Task: estimate the DFT-r2SCAN result for dhcp Pr.
Answer: ε2^inter(3 eV) 10 and ε2^inter(5 eV) 2.5

Task: estimate the DFT-r2SCAN result for orthorhombic Ga3PdCa (#63).
Answer: ε2^inter(3 eV) 11 and ε2^inter(5 eV) 6.3

Task: estimate the DFT-r2SCAN result for La2Pd3AlSi4 (P-4m2).
Answer: ε2^inter(3 eV) 14 and ε2^inter(5 eV) 8.2

Task: estimate the r²SCAN+rVV10 result for Cu3TiTe4 (P-43m).
Answer: ε2^inter(3 eV) 8.9 and ε2^inter(5 eV) 8.6

Q: What does DFT-r2SCAN give for WNi12Ge3 (P4/mmm)?
A: The ε2^inter(3 eV) is 15 and the ε2^inter(5 eV) is 8.9.

Task: estimate the DFT-r2SCAN result for tetragonal RuMnTiGe (#119).
Answer: ε2^inter(0.5 eV) 59, ε2^inter(0.75 eV) 41, ε2^inter(1 eV) 35, ε2^inter(1.25 eV) 29, ε2^inter(1.5 eV) 25 and ε2^inter(2 eV) 23

Task: estimate the DFT-r2SCAN result for orthorhombic Pd2NdSi (#62).
Answer: ε2^inter(3 eV) 12 and ε2^inter(5 eV) 7.8

Task: estimate the DFT-r2SCAN result for Hf3Cu8 (Pnma).
Answer: ε2^inter(3 eV) 12 and ε2^inter(5 eV) 6.8

Q: What does DFT-r2SCAN give for cubic NiSbP (#198)?
A: The ε2^inter(3 eV) is 25 and the ε2^inter(5 eV) is 8.6.

Task: estimate the DFT-r2SCAN result for VMnAl (P4/nmm).
Answer: ε2^inter(3 eV) 24 and ε2^inter(5 eV) 10

Task: estimate the DFT-r2SCAN result for tetragonal Zn3Pt4Sr2Sb (#115).
Answer: ε2^inter(0.5 eV) 62, ε2^inter(0.75 eV) 54, ε2^inter(1 eV) 29, ε2^inter(1.25 eV) 26, ε2^inter(1.5 eV) 29 and ε2^inter(2 eV) 16

Q: What does DFT-r2SCAN give for cubic FeMnNb2 (#225)?
A: The ε2^inter(0.5 eV) is 71, the ε2^inter(0.75 eV) is 47, the ε2^inter(1 eV) is 45, the ε2^inter(1.25 eV) is 36, the ε2^inter(1.5 eV) is 39 and the ε2^inter(2 eV) is 39.